Simulation summary

We ran r2SCAN meta-GGA on a neutral iron-on-zinc antisite defect (FeZn) in La2FeZnO6 [R-3, No. 148] (40-atom cell) (remark: doubtful) and found that its spin polarisation in the vicinity of the Fermi level is 37.66 % and its total magnetization of the cell is 21.99 Bohr magnetons.